Simulation summary

monoclinic PtHfS3Se in Pm
functional: PET-OMAD-S+D3(BJ) (machine-learned potential)
remark: doubtful: it relaxed to a cell whose proportions differ from the given one's by over 8%
min. optical phonon freq. at Γ (imag. as negative): 71.58 cm-1

tetragonal Au2SbCuIn2 in P-4m2
functional: SevenNet-l3i5 (machine-learned potential)
min. optical phonon freq. at Γ (imag. as negative): 15.34 cm-1

orthorhombic calcium magnesium dioxide in Pmmn, +2.4% biaxial strain in the (001) plane
functional: r2SCAN meta-GGA
min. optical phonon freq. at Γ (imag. as negative): -94.77 cm-1
average high-frequency dielectric constant: 3.381
isotropically averaged refractive index n(λ → ∞): 1.839

cubic BiPbCu in F-43m
functional: DFT (PBEsol)
min. optical phonon freq. at Γ (imag. as negative): 71.15 cm-1

InSnP in F-43m
functional: r2SCAN meta-GGA
remark: doubtful
min. optical phonon freq. at Γ (imag. as negative): -87.84 cm-1

tetragonal ordered Cd0.6Zn0.4Te in I-4m2
functional: HSE06 hybrid DFT
min. optical phonon freq. at Γ (imag. as negative): 32.76 cm-1

rhombohedral ordered GeS0.5Te0.5 in R3m
functional: r2SCAN+rVV10
min. optical phonon freq. at Γ (imag. as negative): 65.23 cm-1

hexagonal Ga2Mg in P6/mmm
functional: DFT (PBEsol)
min. optical phonon freq. at Γ (imag. as negative): 63.01 cm-1